- Cd₂Y₆Ga₃Si (I4mm, no. 107): DFT-HSE06 mean density of states in a window of roughly ±0.4 eV centred on EF 0.446 states/eV per atom
- YNi4SnAl2 (C2/m): BEEF-vdW mean density of states in a window of roughly ±0.4 eV centred on EF 0.654 states/eV per atom
- Sc₂Ni₂Ge₃ (Cmcm, no. 63), (001)-plane biaxial strain: -0.5%: DFT-HSE06 mean density of states in a window of roughly ±0.4 eV centred on EF 0.333 states/eV per atom
- CoNiIn₁₂ (I4/mmm, no. 139), (110)-plane biaxial strain: +0.75%: DFT-PBEsol mean density of states in a window of roughly ±0.4 eV centred on EF 0.556 states/eV per atom, average in-plane stress (σxx + σyy)/2 (tensile > 0) 0.570 GPa